Calculated properties

Within PBEsol, BaScTe3 (C2/m) is found to have a shortest distance between two atoms of 2.768 Å.